First-principles data

| formula | symmetry | functional | remark | total magnetic moment [μB/formula unit] |
|---|---|---|---|---|
| Ni2In5Sn | Amm2, No. 38 | r2SCAN meta-GGA | - | 0.00 |
| Ba2HfO4 | Pbam | r2SCAN meta-GGA | - | 0.00 |
| NH4CrCl3 | P21/c, No. 14 | r2SCAN+rVV10 | - | 0.00 |
| LiRh2Ga3 | P-3m1, No. 164 | GGA-PBEsol | - | 0.00 |
| TaCo | P4/nmm, No. 129 | r2SCAN+SOC | another spin order may be lower | 1.25 |
| CrSiTeO8 | C2221, No. 20 | r2SCANh | - | 0.00 |
| MnSnO4 | Cmmm, No. 65 | r2SCAN+U | - | 0.00 |
| FeCoPd4 | P4/mmm, No. 123 | r2SCAN meta-GGA | - | 6.61 |
| V4FeS4 | I4/m, No. 87 | r2SCAN meta-GGA | another spin order may be lower | 1.86 |
| Ag2ZnGeTe4 | I-4 | HSE06+D3 | - | 0.00 |
| Li2HgPd2O4 | C2/m, No. 12 | GGA-PBE | - | 0.00 |
| Fe7Co8Te2 | P4mm, No. 99 | r2SCAN meta-GGA | the magnetic order is undecided | 0.00 |